| Formula | Symmetry | Functional | Theoretical direct band gap [eV] | Theoretical E<sub>gap</sub> with SO coupling [eV] |
|---|---|---|---|---|
| C<sub>8</sub>H<sub>14</sub>N<sub>4</sub>OS | P-1 | HSE06 | 4.04 | 4.02 |